Calculated properties

At the GGA-PBE level, Ni2CoTeO6 (space group R3, No. 146) (remark: other calculations of this phase find no net moment) shows a magnetic moment of 3.01 μB per formula unit.

At the r²SCAN level, FeCo (space group Pm-3m) shows a magnetic moment of 4.82 μB per formula unit.

According to r²SCAN, NiEuSi2 (space group Cmcm, No. 63) (remark: not the ground state) has a magnetic moment of 6.80 μB per formula unit.

According to r²SCAN, ZrHf2P (space group P4_2/n, No. 86) has a magnetic moment of 0.00 μB per formula unit.

According to r²SCAN, Tl7S5 (space group C2/m, No. 12) has a magnetic moment of 0.00 μB per formula unit.

At the r²SCAN level, In3Sr4Ge (space group Pmm2, No. 25) shows a magnetic moment of 0.00 μB per formula unit.

According to r²SCAN, InPd3 (space group Pm-3m, No. 221) has a magnetic moment of 0.00 μB per formula unit.

According to r²SCAN, Hf2Si (space group I4/mcm, No. 140) has a magnetic moment of 0.00 μB per formula unit.

According to r²SCAN, Ga3Ru2Ca (space group P6/mmm, No. 191) has a magnetic moment of 0.00 μB per formula unit.

According to r2SCAN+D3(BJ), ReMo4S9Te (space group Cm, No. 8) (remark: another spin order may be lower) has a magnetic moment of 0.51 μB per formula unit.

According to r²SCAN, Nb5Ti14O4N17 (space group P3m1, No. 156) has a magnetic moment of 0.00 μB per formula unit.

According to r2SCAN+rVV10, Na2K2SiSe4 (space group Ccc2, No. 37) has a magnetic moment of 0.00 μB per formula unit.

At the r²SCAN level, IrCo5 (space group R-3m, No. 166) shows a magnetic moment of 0.00 μB per formula unit.

At the r2SCAN+rVV10 level, H4Si6CO12 (space group R-3m, No. 166) shows a magnetic moment of 0.00 μB per formula unit.

At the r2SCAN+rVV10 level, BaSiSe3 (space group C2/m, No. 12) shows a magnetic moment of 0.00 μB per formula unit.

At the GGA-PBE level, Mo3Li2S4 (space group P1, No. 1) shows a magnetic moment of 0.00 μB per formula unit.

According to r²SCAN, HgCr2O4 (space group Fd-3m) (remark: the magnetic order is undecided) has a magnetic moment of 6.00 μB per formula unit.

At the r2SCAN+rVV10 level, GaPtCu2 (space group P4/mmm, No. 123) shows a magnetic moment of 0.00 μB per formula unit.

At the r²SCAN level, Mn2Ni3P (space group R-3m) shows a magnetic moment of 0.00 μB per formula unit.

According to r²SCAN, IrNb2B2 (space group Pnnm, No. 58) has a magnetic moment of 0.00 μB per formula unit.

At the r²SCAN level, V3AsCl3 (space group R-3m) shows a magnetic moment of 0.00 μB per formula unit.

According to GGA-PBE, AlAg2Li (space group Fm-3m, No. 225) has a magnetic moment of 0.00 μB per formula unit.

According to PBEsol+SOC, V2LaBaO5 (space group P4/mmm, No. 123) (remark: another spin order may be lower) has a magnetic moment of 3.41 μB per formula unit.

According to GGA-PBEsol, VTiN2 (space group R-3m, No. 166) has a magnetic moment of 0.00 μB per formula unit.

According to r²SCAN, RhFeCeSi2 (space group I-4m2, No. 119) has a magnetic moment of 0.00 μB per formula unit.

According to r2SCAN+rVV10, CrIn2Te6 (space group P2/m, No. 10) has a magnetic moment of 0.00 μB per formula unit.

At the r2SCAN+rVV10 level, Na2O2 (space group P4_2/mnm, No. 136) shows a magnetic moment of 0.00 μB per formula unit.

At the r²SCAN level, GdPd2Cu3 (space group Imm2) (remark: the magnetic order is undecided) shows a magnetic moment of 0.00 μB per formula unit.

At the r²SCAN level, CuAc2LiO2Se2 (space group P-4m2, No. 115) shows a magnetic moment of 0.00 μB per formula unit.

According to LDA, IrCo (space group P4/mmm, No. 123) (remark: other calculations of this phase find no net moment) has a magnetic moment of 0.64 μB per formula unit.

At the LDA+U level, Mn2HfSr3O9 (space group P-3m1, No. 164) shows a magnetic moment of 0.00 μB per formula unit.

According to r2SCAN+rVV10, TiAs (space group P6_3/mmc, No. 194) has a magnetic moment of 0.00 μB per formula unit.